DFT results

## CoFe<sub>4</sub>Si in P4/mmm, no. 123
r²SCAN results
unit cell volume: 66.90 Å³
number of formula units Z: 1

## Co4MnSe4 in R3m
r²SCAN results
volume of the unit cell (hexagonal axes, 27 atoms): 541.4 Å³

## Co2AgAl in P4/mmm
GGA-PBEsol results
unit cell volume (Z = 1): 50.23 Å³

## defect chalcopyrite cobalt thiogallate
r²SCAN results
volume of the conventional unit cell (Z = 2): 289.4 Å³

## cubic germanium(II) telluride in Fm-3m, no. 225
revTPSS results
unit cell volume: 200.0 Å³
number of formula units Z: 4
volume per atom: 25.00 Å³

## Al<sub>2</sub>GaInSb<sub>3</sub>As in Cm, no. 8
r²SCAN results
unit cell volume: 461.7 Å³
number of formula units Z: 2
volume per atom: 28.86 Å³

## GaS in R-3m
PBE+D3(BJ) results
unit-cell volume (hexagonal axes, Z = 6): 261.4 Å³
volume per atom: 21.78 Å³

## K2NiF4-type ZrBa<sub>2</sub>O<sub>4</sub>
SCAN results
unit cell volume: 238.1 Å³
number of atoms in the cell: 14

## RuHfN<sub>2</sub> in P-6m2, no. 187
rSCAN results
unit cell volume (Z = 1): 43.42 Å³

## monoclinic TaBiBa<sub>2</sub>O<sub>6</sub>
HSE results
cell volume V: 313.6 Å³
number of atoms in the cell: 20
volume per atom: 15.68 Å³

## Ti3MoRu2 in P4/mmm
r²SCAN results
cell volume (6 atoms): 89.33 Å³

## Nb2CN in C2/m
GGA-PBE results
unit cell volume: 177.4 Å³
number of formula units Z: 4
volume per atom: 11.09 Å³